Calculated properties

CuHg2InS4 (space group Pmn21) by HSE06 + spin-orbit coupling -> undoped Seebeck coefficient (a, 600 K) -492 μV/K, undoped Seebeck coefficient (a, 900 K) -326 μV/K, undoped Seebeck coefficient (b, 600 K) -496 μV/K, undoped Seebeck coefficient (b, 900 K) -325 μV/K, undoped Seebeck coefficient (c, 600 K) -518 μV/K, undoped Seebeck coefficient (c, 900 K) -337 μV/K
NaLi3Si6 (space group Pnma) by HSE06 + spin-orbit coupling -> undoped Seebeck coefficient (c, 300 K) 154 μV/K, undoped Seebeck coefficient (c, 600 K) 90 μV/K, undoped Seebeck coefficient (c, 900 K) 84 μV/K
In2S5Zn2 (space group R3m) by HSE06 + spin-orbit coupling -> undoped Seebeck coefficient (a, 600 K) -286 μV/K, undoped Seebeck coefficient (a, 900 K) -173 μV/K, undoped Seebeck coefficient (c, 600 K) -793 μV/K, undoped Seebeck coefficient (c, 900 K) -550 μV/K
HgCdTe2 (space group P-4m2) by HSE06 + spin-orbit coupling -> undoped Seebeck coefficient (300 K) -589 μV/K, undoped Seebeck coefficient (600 K) -286 μV/K, undoped Seebeck coefficient (900 K) -187 μV/K
HfLa2N2Se2 (space group I4/mmm) by HSE06 + spin-orbit coupling -> undoped Seebeck coefficient (a, 900 K) -230 μV/K, undoped Seebeck coefficient (c, 900 K) 491 μV/K
InSSeY (space group P-6m2) by r2SCAN + spin-orbit coupling (remark: The undoped crystal's own electrons and holes change the coefficient by 10 μV/K or more up to 10¹⁸ per cm³ at 900 K, and the second set's often at heavier doping and lower temperature too. Those values hang on the gap, and on giving electrons and holes the same relaxation time. r2SCAN usually makes a gap too narrow. HSE06 gives these bands a gap of 1.16 eV) -> undoped Seebeck coefficient (600 K) 439 μV/K, undoped Seebeck coefficient (900 K) 312 μV/K
MgSnTe2 (space group R-3m) by HSE06 + spin-orbit coupling -> undoped Seebeck coefficient (300 K) -73 μV/K, undoped Seebeck coefficient (600 K) -100 μV/K, undoped Seebeck coefficient (900 K) -111 μV/K
delta′-NbN (space group P63/mmc) by r2SCAN + spin-orbit coupling (remark: The undoped crystal's own electrons and holes change the coefficient by 10 μV/K or more up to 10²¹ per cm³ at 300 K, up to 10²¹ at 600 K and up to 10²¹ at 900 K, and the second set's often at heavier doping and lower temperature too. Those values hang on the overlap, and on giving electrons and holes the same relaxation time. r2SCAN can close a real gap. HSE06 gives these bands no gap) -> undoped Seebeck coefficient (a, 300 K) 3 μV/K, undoped Seebeck coefficient (a, 600 K) 5 μV/K, undoped Seebeck coefficient (a, 900 K) 7 μV/K, undoped Seebeck coefficient (c, 300 K) 11 μV/K, undoped Seebeck coefficient (c, 600 K) 22 μV/K, undoped Seebeck coefficient (c, 900 K) 33 μV/K